Simulation summary

Pd4Pt4Ag intermetallic (space group I4/mmm)
functional: DFT-r2SCAN
conventional cell volume: 274.8 Å³
number of formula units Z: 2

Sr4ZnO5 (strontium zinc oxide) (space group I4/m)
functional: rigid-ion Morse (force field)
unit cell volume (Z = 2): 309.8 Å³